Within r2SCAN+U+rVV10, LiCo(CO3)2·4H2O (Cc) is found to have an electric field gradient Vzz at Li of 0.044 ×10²¹ V/m², an asymmetry parameter of the electric field gradient at Li of 0.81, an absolute value of eQV_zz/h at the lithium nucleus of 0.042 MHz, a highest NQR transition frequency for Li of 0.023 MHz, an electric field gradient Vzz at Co of 1.20 ×10²¹ V/m² and an asymmetry parameter of the electric field gradient at Co of 0.65. V2CrRu3 (Cmmm) was studied in r²SCAN, where its orbital-resolved DOS at EF for V 3d (eV⁻¹ per V atom) equals 0.89, its orbital-resolved DOS at EF for Cr 3d (eV⁻¹ per Cr atom) equals 1.28 and its orbital-resolved DOS at EF for Ru 4d (eV⁻¹ per Ru atom) equals 0.52. Y6NbS12 (R-3) was studied in GGA-PBEsol, where its lowest zone-centre optic mode frequency (negative when imaginary) equals 17.43 cm-1. Within r²SCAN, SrAlIO6 (P-31c) (at 600 K) is found to have a lattice contribution to the thermal conductivity parallel to a of 5.1 W/mK, a κph ∥ b of 5.1 W/mK and a κph ∥ c of 2.6 W/mK. LiBa2OsN4 (P2_1/m) was studied in r²SCAN, where its g(EF) equals 0.30 per eV per atom. Within r2SCAN+rVV10, La3Pt3Bi4 (I-43d) is found to have a per-axis rms displacement of La atoms from equilibrium at 298 K of 0.097 angstrom, a per-axis rms displacement of Pt atoms from equilibrium at 298 K of 0.107 angstrom and a per-axis rms displacement of Bi atoms from equilibrium at 298 K of 0.096 angstrom. Within r2SCAN with HSE06 band edges, S vacancy in RbPt2S3 (R-3m) (in the growth that favours it most) is found to have a formation energy in the +3 charge state with the Fermi level at the valence band maximum of 1.46 eV, a formation energy in the +2 charge state with the Fermi level at the valence band maximum of 0.89 eV, a formation energy in the +1 charge state with the Fermi level at the valence band maximum of 1.14 eV, a formation energy in the 0 charge state with the Fermi level at the valence band maximum of 1.71 eV, a formation energy in the -1 charge state with the Fermi level at the valence band maximum of 3.62 eV and a formation energy in the -2 charge state with the Fermi level at the valence band maximum of 5.79 eV. Fr2NaAmCl6 (Fm-3m) was studied in r2SCAN+rVV10, where its calculated Eg^dir equals 0.65 eV and its calculated band gap with SOC equals 0.45 eV. TiVCrFe (P4mm) was studied in r²SCAN, where its ΔHf equals -0.1 eV atom⁻¹. Within r²SCAN, Y4ZnC2S (P-6m2) is found to have an average Bader volume per Y atom of 15.3 Å^3, an average Bader volume per Zn atom of 32.6 Å^3, an average Bader volume per C atom of 20.8 Å^3 and an average Bader volume per S atom of 26.6 Å^3. Within r²SCAN, LaRh2PtB (P4/mmm) is found to have an interband imaginary permittivity ε″ at 3 eV of 16 and an interband imaginary permittivity ε″ at 5 eV of 11. Conduction electrons in Ba2CdAs2 (Cmc2_1) was studied in HSE06 + spin-orbit coupling, where its absolute Seebeck coefficient S(T = 300 K) at doping level N = 1e+18 cm⁻³ equals -270 uV/K, its absolute Seebeck coefficient S(T = 300 K) at doping level N = 1e+19 cm⁻³ equals -106 uV/K and its absolute Seebeck coefficient S(T = 300 K) at doping level N = 1e+20 cm⁻³ equals -36 uV/K. Within r²SCAN, Ta2TeSe2 (P2_1/m) (remark: metallic, and in good metals electrons carry most of the heat) is found to have a B/G ratio of 1.67, a compressional wave velocity of 3.66 km/s, a transverse elastic wave velocity vt of 2.11 km/s, an average sound velocity of 2.35 km/s, a θ_Debye of 249 K and a minimum lattice thermal conductivity of 0.56 W/mK. La on Sr's site in Sr2InTaO6 (I4/m) (in the growth that favours it most) was studied in r2SCAN with HSE06 band edges (remark: further charges may be stable; The perfect crystal gains by a distortion that a defect or a carrier set off in another calculation, so it is probably unstable at 0 K, and these numbers are for the undistorted form), where its defect formation energy at mid-gap equals -0.37 eV. Within r²SCAN, AgCoS2 (R-3m) is found to have an optical permittivity ε_opt of 12.7, a lattice contribution to the static dielectric constant of 0.34, an index of refraction (n) of 3.56, a double refraction of 0.193, an optical reflectivity at photon energies below Eg of 0.315 and an optical polarizability of 13.0 Å³ per formula unit. The (110) surface of Ca2BiVO6 (Cmc2_1) (outermost layer O, subsurface CaO, from the bulk band edges) was studied in r²SCAN, where its CBM depth below vacuum equals 2.2 eV. Within HISS, the (100) surface of Fr4RbBr5 (Immm) (10.2 Å film) (remark: doubtful: it includes the strain energy of another functional's geometry) is found to have a surface formation energy of 0.2 J m-2. Within r2SCAN+rVV10, Sr2La4Sb3N2 (I4/mmm) is found to have an interband imaginary permittivity ε″ at 3 eV of 11 and an interband imaginary permittivity ε″ at 5 eV of 8.3. C8H14O12Sr2 (P2_1/c) was studied in r2SCAN+rVV10, where its average electron effective mass equals 5.00 m_e. Within GGA-PBEsol, the (010) surface of ordered Cd0.25Zn0.75Te (Cm) (10.9 Å film) is found to have a surface ionization potential of 5.2 eV. Sr2Ag4InBi3 (P-4m2) was studied in r2SCAN+rVV10, where its reflectivity for light of wavelength 450 nm equals 41 %, its reflectivity for light of wavelength 550 nm equals 41 %, its reflectivity for light of wavelength 633 nm equals 43 % and its reflectivity for light of wavelength 650 nm equals 44 %. YSc3O6 (Pmn2_1) was studied in HSE, where its ΔHf equals -3.5 eV atom⁻¹. Within r²SCAN, CaPtZn2Si (Imm2) is found to have a reflectivity for light of wavelength 450 nm of 49 %, a reflectivity for light of wavelength 550 nm of 60 %, a reflectivity for light of wavelength 633 nm of 67 % and a reflectivity for light of wavelength 650 nm of 67 %. Within r2SCAN+U, KNiPuBr6 (P-31c) is found to have a plutonium 5f band centre (filled states only, valence band top at zero) of -0.60 eV, a bromine 4p occupation number per atom of 5.4 and a bromine 4p band centre (filled states only, valence band top at zero) of -2.08 eV.